Calculated properties

Calculations on tetragonal MgAl2Se4 (I-4, No. 82) with SOGGA yield a bulk modulus of 36 GPa.
Calculations on monoclinic MgPd2Ga8 (C2/m, No. 12) with r2SCAN yield an intensity reflection coefficient at 450 nm of 71 %, an intensity reflection coefficient at 550 nm of 71 %, an intensity reflection coefficient at 633 nm of 70 % and an intensity reflection coefficient at 650 nm of 70 %.
With AFQMC on cohesion (with the RPA's size correction), we obtain for thortveitite-type scandium digermanate (C2/m, No. 12) an auxiliary-field QMC cohesive energy E_coh of 6.015 eV per atom and a relative correlation contribution to the cohesive energy of 34 %.
Calculations on La2Pd3Si2 (C2/m) with r2SCAN yield a calculated band gap of 0.0 eV.
With r2SCAN, we obtain for cubic Sc2RuPt (Fm-3m, No. 225) an E_form of -1.0 eV per atom.
Calculations on FeV4O12 (P1) with HSE06 yield a maximum absolute local magnetic moment on Fe (atomic-sphere integration) of 4.01 Bohr magnetons, a maximum absolute local magnetic moment on O (atomic-sphere integration) of 0.66 Bohr magnetons and a maximum absolute local magnetic moment on V (atomic-sphere integration) of 0.15 Bohr magnetons.
With r²SCAN+rVV10, we obtain for trigonal HgGeS (P3m1, No. 156) a rigidity modulus of 8.3 GPa, a Young's modulus of 22.6 GPa, a ν of 0.35, a crystallographic density Dx of 6.76 g cm⁻³, a bulk modulus of elasticity of 23.0 GPa and a universal elastic anisotropy (AU) of 13.
With r2SCAN, we obtain for CoZn (C2221) a rigidity modulus of 57 GPa and a Young's modulus of 151 GPa.
With r2SCAN, we obtain for CaPd2Al (R-3m) a reflectance dip wavelength of 510 nm and a dip reflectivity R_dip of 46 %.
Calculations on VCuZnAl (P4mm) with r2SCAN yield a ρλ product along the least favorable axis of 26.0 ×10⁻¹⁶ Ω m².
With r²SCAN+rVV10 with HSE06 band edges, we obtain for t-HfO2 (101) contacted by face-centered cubic Pt (111) (remark: this method failed a lab check: a barrier's change between two metals on one substrate) an n-type barrier height of 3.27 eV and a p-type barrier height of 3.03 eV. In experiments on Pt on HfO2, the Schottky barrier for electrons is 3.3 eV (film, from band gap minus valence band offset, XPS) and the Schottky barrier for holes is 2.8 eV (film, 298 K, insulator valence band top to Pt Fermi level, XPS valence band spectra).
With r²SCAN+rVV10, we obtain for the (3 1 0) surface plane of cubic Nb3Rh (Pm-3n, No. 223) a specific surface energy of 3.0 J/m^2.
Calculations on monoclinic Li2ZnGeO4 (lithium zinc orthogermanate) (Pc, No. 7) with r2SCAN yield a convex hull distance ΔE_hull of 0.0 meV atom⁻¹, a cohesive energy of 4.53 eV per atom and a crystallographic density Dx of 4.16 g cm⁻³.
Calculations on cubic K2SeBr6 (potassium hexabromoselenate(IV)) (Fm-3m, No. 225) with r²SCAN+rVV10 yield an E_form of -1.0 eV per atom.
Calculations on cubic BiRhTe (P2_13, No. 198) with Boltzmann equation in the hybrid HSE06 yield an off-diagonal share of the lattice thermal conductivity at room temperature in an HSE06 BTE calculation of 0.62 %, a max/min LTC anisotropy at room temperature (DFT-HSE06 + BTE) of 1.00, a HSE06-BTE phonon thermal conductivity at room temperature, minimised over all directions of 11.78 W/(m·K), a phonon ⟨Γ/ω⟩ at room temperature (HSE06, BTE) of 0.32 % and an average lattice thermal conductivity at room temperature (HSE06) of 11.78 W/(m·K).
With B3LYP, we obtain for cubic PoO2 (polonium(IV) oxide) (Fm-3m, No. 225) a calculated band gap of 3.0 eV.